| formula | space group | case | functional | strain along the (001) plane normal [%] |
|---|---|---|---|---|
| Se2S | P21, no. 4 | (001) biaxial strain, ε = -3.6% | HSE06+D3 | 0.487 |